Within r2SCAN+rVV10, In2BaTe4 [I4/m] is found to have a nearest neighbours (In–Te) of 2.82 Å and a nearest neighbours (Ba–Te) of 3.52 Å.